Calculated properties

1. cubic Sn4LaBa3O12 (space group Im-3m, no. 229): r2SCAN magnetic moment 0.00 μB per formula unit
2. FeB-type CuEu: r2SCAN net moment per formula unit 7.4 μB
3. monoclinic Zn2Au4Ag5 (space group C2/m, no. 12): r2SCAN total moment μ_tot 0.00 μB per formula unit
4. orthorhombic Cs2TeS2 (space group Cmc21, no. 36): r²SCAN+rVV10 magnetic moment 0.00 μB per formula unit
5. orthorhombic Ag5Ca2 (space group Ibam, no. 72): r2SCAN magnetic moment per formula unit 0.00 μB
6. L12 Fe3Pt (space group Pm-3m): SCAN net moment per formula unit 9.32 μB
7. Pd2S (space group I41/amd): r²SCAN+rVV10 total spin moment 0.00 μB per formula unit
8. hexagonal Pt3Ac (space group P63/mmc, no. 194): r2SCAN magnetic moment per formula unit 0.00 μB